compound & symmetry & system & functional & result \\
\hline
Li2Ta4O11 & #167 & - & DFT-r2SCAN & vibrational entropy (50 K) 22 J/(mol K); vibrational entropy (100 K) 82 J/(mol K); vibrational entropy (200 K) 214 J/(mol K); vibrational entropy (298 K) 328 J/(mol K); vibrational entropy (600 K) 580 J/(mol K); vibrational entropy (1000 K) 785 J/(mol K) \\
SnVO2 & C2/m & - & r²SCAN+U & vibrational entropy (50 K) 8.8 J/(mol K); vibrational entropy (100 K) 26.8 J/(mol K); vibrational entropy (200 K) 63.2 J/(mol K); vibrational entropy (298 K) 93.2 J/(mol K); vibrational entropy (600 K) 156.0 J/(mol K); vibrational entropy (1000 K) 205.2 J/(mol K) \\
MgGa2SnN4 & I-42m & - & PET-OMAD-S (machine-learned potential) & lowest optical phonon at the zone centre (negative if imaginary) 166.6 cm⁻¹; mean linear thermal expansion coefficient at 300 K 4.099 10⁻⁶/K; mean Grüneisen parameter at 300 K 0.773; heat capacity at constant pressure at 300 K 146.48 J/(mol K); entropy at 298.15 K 139.84 J/(mol K) \\
Mg14CrSn & #38 & - & DFT-r2SCAN & energy above hull 61 meV/atom; cohesive energy 1.91 eV/atom; states at Fermi level 0.39 per eV per atom; unenhanced Sommerfeld coefficient 14.6 mJ/(mol K²); density 2.41 g/cm³; formation energy with spin-orbit coupling 0.012 eV/atom \\
CsCl-type PdBe & - & - & r²SCAN, harmonic & ratio of the lowest phonon gap's upper edge to its lower (1 if there is no gap) by r2SCAN 1.67; zero-point energy by r2SCAN 49.5 meV per atom; vibrational entropy at 298 K by r2SCAN 48.6 J/(mol K) \\
Ti4Ir7Si6 & #229 & - & DFT-r2SCAN & energy above hull 39 meV/atom; cohesive energy 6.60 eV/atom; states at Fermi level 0.28 per eV per atom; unenhanced Sommerfeld coefficient 11.1 mJ/(mol K²); density 11.57 g/cm³; formation energy with spin-orbit coupling -0.905 eV/atom \\
Ni4CuZn5 & #123 & - & DFT-r2SCAN & energy above hull 3 meV/atom; cohesive energy 3.21 eV/atom; states at Fermi level 0.32 per eV per atom; unenhanced Sommerfeld coefficient 7.6 mJ/(mol K²); density 8.84 g/cm³ \\
HfNiP & #62 & (0 1 0) slab, slab thickness = 5.5 Å & PBEsol+DMFT & electronic heat capacity coefficient γ 5.880 mJ/(mol K²) \\
Ni3In2Sn3 & #166 & - & PBEsol+DMFT & electronic heat capacity coefficient γ 10.520 mJ/(mol K²) \\
Ta2NbWIr & #42 & - & PBEsol+DMFT & electronic heat capacity coefficient γ 6.795 mJ/(mol K²) \\
ZrW2MoN2 & #99 & (1 1 0) slab, slab thickness = 6.4 Å & PBEsol+DMFT & electronic heat capacity coefficient γ 10.602 mJ/(mol K²) \\
Y3RhPt2In2Ge & #38 & - & DFT-r2SCAN & energy above hull 24 meV/atom; cohesive energy 5.28 eV/atom; states at Fermi level 0.57 per eV per atom; unenhanced Sommerfeld coefficient 12.15 mJ/(mol K²); density 9.45 g/cm³; formation energy with spin-orbit coupling -1.068 eV/atom \\